First-principles data

According to r²SCAN, Zn₄Pt₃Sr₂ in Cmce, orthorhombic has an absorption of a small sphere in water (400 to 700 nm) of 20 μm²/μm³ and an absorption of a small sphere in water (700 to 1350 nm) of 5.6 μm²/μm³.
At the r²SCAN level, TmCo2B2C in I4/mmm shows a colour CIELAB (L*) of 81, a colour CIELAB (a*) of -2, a colour CIELAB (b*) of 5 and a colour CIELAB (C*) of 5.
According to GGA-PBEsol, tungsten replacing molybdenum (W_Mo) (site 3 of 3) in CrMo₇N₈ in P3m1, trigonal (1 of 14 replaced) has a density of states within about 0.4 eV of the Fermi level of 0.435 states/eV per atom.
According to r²SCAN, BiCuNiS3 in P212121 has a nearest neighbours (Ni–S) of 2.22 Å, a nearest neighbours (Cu–S) of 2.26 Å and a nearest neighbours (Bi–S) of 2.63 Å.
At the GGA-PBEsol level, Mg₇BiAg₁₆O₃₂ in I4̄, tetragonal shows a density of 6.73 g/cm³, an energy above competing phases of 58 meV/atom and a states at Fermi level of 0.15 per eV per atom.
According to r2SCAN, with independent particles, BiAl₂Sb₂ in P3m1, trigonal (gap: HSE06, wavelength: 405, period: 100, width: 30, height: 150) has a film's refractive index n at 405 nm of 3.93 and a film's extinction coefficient k at 405 nm of 1.69.
According to r2SCAN+rVV10, Ir₂ZnTe₄ in Fd3̄m, cubic has a bulk over shear modulus of 2.16, a longitudinal sound speed of 3.91 km/s, a transverse sound speed of 2.09 km/s, a mean sound speed of 2.34 km/s, a Debye temperature of 238 K and a minimum lattice thermal conductivity of 0.53 W/(m K).
According to r2SCAN+rVV10, Rb3LiTl4Cl8 in C2/m has an energy above hull of 75 meV/atom, a cohesive energy of 3.16 eV/atom, a density of 4.47 g/cm³ and a formation energy with spin-orbit coupling of -1.610 eV/atom.
At the r²SCAN level, Ru₃CrNb₄ in P4/mmm, tetragonal shows a log moment slope with log volume of 5.38 and a hydrostatic bulk modulus of 240 GPa.
According to r2SCAN+U, UCs₂Br₂F₄ in Immm, orthorhombic has a distance to the next valence band of its spin of 0.10 eV and a distance to the valence top of the other spin of 1.84 eV.
According to r²SCAN, MgWRh2 in P4/mmm has a density of states within about 0.2 eV of the Fermi level of 0.570 states/eV per atom, a mean Fermi velocity of 5.883 10⁵ m/s, a shear modulus (Hill average) of 99.83 GPa, a Young's modulus (Hill average) of 252.7 GPa, an elastic constant C11 of 367.8 GPa and an elastic constant C12 of 88.36 GPa.
At the r²SCAN level, ZnW₄V₅ in P4/mmm, tetragonal shows a plasma frequency of 4.32 eV, a rms Fermi velocity of 3.78 ×10⁵ m/s, a resistivity times mean free path of 11.1 ×10⁻¹⁶ Ω m², a lowest plasma frequency of 2.10 eV, a highest plasma frequency of 5.07 eV and a resistivity times mean free path along best axis of 8.19 ×10⁻¹⁶ Ω m².